Calculated properties

Formula	Space group	Theory	Result
PaAg<sub>4</sub>F<sub>10</sub>	I4/m	DFT-r2SCAN	total DOS at the Fermi energy calculated with SOC 0.74 per eV per atom
SnAsTe<sub>3</sub>	R3m	r2SCAN+rVV10	total DOS at the Fermi energy calculated with SOC 0.46 per eV per atom
Ni6ZnSb	P-6m2	DFT-r2SCAN	total DOS at the Fermi energy calculated with SOC 0.64 per eV per atom
Pd2TiSb	P4/mmm	DFT-r2SCAN	total DOS at the Fermi energy calculated with SOC 0.50 per eV per atom
Sc4RhAu3	Pmmm	DFT-r2SCAN	total DOS at the Fermi energy calculated with SOC 0.68 per eV per atom
InNiCoHf	F-43m	DFT-r2SCAN	total DOS at the Fermi energy calculated with SOC 0.25 per eV per atom
NiRh<sub>2</sub>Sb	I4/mmm	DFT-r2SCAN	total DOS at the Fermi energy calculated with SOC 0.70 per eV per atom
Hf<sub>2</sub>ScMgN<sub>4</sub>	Imma	DFT-r2SCAN	total DOS at the Fermi energy calculated with SOC 0.14 per eV per atom; atomisation energy per atom including spin-orbit effects 6.50 eV/atom
BiAg<sub>8</sub>Se<sub>6</sub>	R-3	DFT-r2SCAN	total DOS at the Fermi energy calculated with SOC 0.65 per eV per atom
Pt7Ge2B2	Cmmm	DFT-r2SCAN	total DOS at the Fermi energy calculated with SOC 0.23 per eV per atom
Pt<sub>3</sub>RhGe<sub>2</sub>	Pmc2<sub>1</sub>	DFT-r2SCAN	total DOS at the Fermi energy calculated with SOC 0.26 per eV per atom
KNiPu2S4	Cmcm	DFT-r2SCAN	total DOS at the Fermi energy calculated with SOC 0.46 per eV per atom
Ca2PtAl4Ge2	I4/mmm	DFT-r2SCAN	total DOS at the Fermi energy calculated with SOC 0.19 per eV per atom
Ir<sub>2</sub>RhLaB<sub>2</sub>	Cmmm	DFT-r2SCAN	total DOS at the Fermi energy calculated with SOC 0.37 per eV per atom; atomisation energy per atom including spin-orbit effects 6.42 eV/atom
Au<sub>6</sub>Ca	C2/c	DFT-r2SCAN	total DOS at the Fermi energy calculated with SOC 0.30 per eV per atom
Sn<sub>2</sub>Au<sub>3</sub>Pd<sub>2</sub>	C2/m	DFT-r2SCAN	total DOS at the Fermi energy calculated with SOC 0.26 per eV per atom
Ga<sub>2</sub>CoZr<sub>3</sub>Hf<sub>3</sub>	P-62m	DFT-r2SCAN	total DOS at the Fermi energy calculated with SOC 1.02 per eV per atom
Ag<sub>7</sub>Pt	Fm-3m	DFT-r2SCAN	total DOS at the Fermi energy calculated with SOC 0.21 per eV per atom
FeMnNpU	F-43m	DFT-r2SCAN	total DOS at the Fermi energy calculated with SOC 1.13 per eV per atom
Pt<sub>3</sub>Ba<sub>6</sub>Sb	P2<sub>1</sub>/m	DFT-r2SCAN	total DOS at the Fermi energy calculated with SOC 0.51 per eV per atom
NiTa<sub>2</sub>Si<sub>2</sub>	C2/m	DFT-r2SCAN	total DOS at the Fermi energy calculated with SOC 0.11 per eV per atom; atomisation energy per atom including spin-orbit effects 6.44 eV/atom
Sn<sub>4</sub>BiTeSe<sub>2</sub>	P2/m	r2SCAN+rVV10	total DOS at the Fermi energy calculated with SOC 0.43 per eV per atom
Au<sub>4</sub>AgCa<sub>3</sub>	P4/mmm	DFT-r2SCAN	total DOS at the Fermi energy calculated with SOC 0.43 per eV per atom
Sr3Pt2Sb4	C2/m	r2SCAN+rVV10	total DOS at the Fermi energy calculated with SOC 0.37 per eV per atom
Al<sub>12</sub>Ir<sub>6</sub>Ba	R-3m	DFT-r2SCAN	total DOS at the Fermi energy calculated with SOC 0.29 per eV per atom
In<sub>3</sub>Au<sub>2</sub>AgY<sub>2</sub>Ca	Amm2	DFT-r2SCAN	total DOS at the Fermi energy calculated with SOC 0.43 per eV per atom
SrIn2Bi2	P63/mmc	r2SCAN+rVV10	total DOS at the Fermi energy calculated with SOC 0.06 per eV per atom
Os<sub>2</sub>NiBa<sub>4</sub>O<sub>12</sub>	R-3m	r2SCAN+U	total DOS at the Fermi energy calculated with SOC 0.23 per eV per atom
AgRaF<sub>6</sub>	R-3m	DFT-r2SCAN	total DOS at the Fermi energy calculated with SOC 0.55 per eV per atom
CaPtZn11	C2/m	DFT-r2SCAN	total DOS at the Fermi energy calculated with SOC 0.30 per eV per atom; atomisation energy per atom including spin-orbit effects 2.06 eV/atom
Ir<sub>4</sub>FeLa<sub>2</sub>P<sub>3</sub>	P-4m2	DFT-r2SCAN	total DOS at the Fermi energy calculated with SOC 0.33 per eV per atom; atomisation energy per atom including spin-orbit effects 5.77 eV/atom
PtRh<sub>3</sub>Sc<sub>4</sub>	R-3m	DFT-r2SCAN	total DOS at the Fermi energy calculated with SOC 0.54 per eV per atom; atomisation energy per atom including spin-orbit effects 5.73 eV/atom